Compound	Symmetry	Method	Remark	Pugh's ductility index (B/G)	Longitudinal sound velocity [km/s]	Shear wave velocity [km/s]	Average speed of sound [km/s]	Debye temp. [K]	Lower limit of lattice thermal conductivity [W/(m·K)]
Mn5Sn7	I4mm, #107	r²SCAN	metallic, and in good metals electrons carry most of the heat	1.69	3.66	2.11	2.34	251	0.57
Ca5Au3	I4/mcm, #140	r²SCAN	metallic, and in good metals electrons carry most of the heat	2.66	3.24	1.62	1.82	179	0.39